{"compound": "Zn6RuFe", "space_group": "No. 63", "method": "r²SCAN", "longest distance from Zn to its first shell of neighbours [Å]": 2.764}